crystal, functional, unit cell volume [Å³], number of atoms in the cell
bromargyrite (AgBr), GFN1-xTB (tight binding), 201.1, 8